{"formula": "tetragonal ordered InSb0.5P0.5", "sg": "I-42d", "xc": "r2SCAN+rVV10", "unit-cell volume [Å³]": 474.9, "number of atoms in the cell": 16}
{"formula": "La2SbSe", "sg": "Fd-3m", "xc": "SevenNet-0 (machine-learned potential)", "unit cell volume [Å³]": 2037, "number of formula units Z": 16}
{"formula": "tetragonal Al3AgAs2Te2", "sg": "P-4m2", "xc": "r2SCAN+rVV10", "cell volume V [Å³]": 210.2, "number of atoms in the cell": 8}
{"formula": "orthorhombic Pd4Ca2Sb3", "sg": "Cmce", "xc": "DFT (r2SCAN)", "volume of the unit cell (Z = 4) [Å³]": 754.6}